AlAgSiO4 [#82] by PBEsol => conventional cell volume (14 atoms) 186.0 Å³
Sn2Ir [#225] by r2SCAN+D3 => unit cell volume 254.6 Å³, number of atoms in the cell 12, volume per atom 21.22 Å³
NeTl2Ca3O4 [#164] by r2SCAN => cell volume (10 atoms) 183.2 Å³, volume per atom 18.32 Å³
fcc copper by EAM (force field) => cell volume (4 atoms) 47.24 Å³